Simulation summary

LDA run on Sc2RuIr (space group P4/mmm, tetragonal), on the lattice of Sc2RuNi (remark: doubtful) finished: DOS near EF (about ±0.2 eV) = 0.342 states/eV per atom
r2SCAN run on Cs2NbF6 (space group P-3m1, trigonal) finished: rms thermal displacement of Cs atoms parallel to c at 298 K = 0.145 Å, u_rms of Cs perpendicular to c at 298 K = 0.142 Å, rms thermal displacement of Nb atoms parallel to c at 298 K = 0.127 Å, u_rms of Nb perpendicular to c at 298 K = 0.115 Å, rms thermal displacement of F atoms parallel to c at 298 K = 0.168 Å, u_rms of F perpendicular to c at 298 K = 0.172 Å